{"formula": "rhombohedral GaAlN2", "sg": "R3m, no. 160", "xc": "DFT (PBE)", "cell volume V (hexagonal axes, 12 atoms) [Å³]": 134.4, "volume per atom [Å³]": 11.20}